hexagonal Cs3Al2H3F6 (space group P6_3/m) by HSE06 -> calculated band gap 4.79 eV
tetragonal Ga2MoO6 (space group P4_2/mnm) by DD-r²SCANH with spin-orbit coupling -> calculated band gap 2.34 eV
Tl3Ca2HgF9 (space group P-3m1) by HSE06 -> calculated band gap 5.16 eV
BiInTe (space group Pnma) by HSE06 -> calculated band gap 0.96 eV
CuGa0.75B0.25S2 (space group I-42d), randomly mixed alloy by HSE06 -> calculated band gap 2.52 eV
ZrS2 (space group R-3m), +2% biaxial strain in the (0001) plane, other dimensions held by r²SCAN+D3(BJ) -> calculated band gap 1.25 eV [expt.: unstrained ZrS2 (P-3m1): band gap 1.7 eV]
cubic TiVCoAl (space group F-43m) by PBEsol+SOC (remark: doubtful: the gap is so narrow that the bands may be crossed or inverted) -> calculated band gap 0.11 eV
hexagonal Cu3MnRh4O9 (space group P-6m2) by r²SCAN+U -> calculated band gap 0.13 eV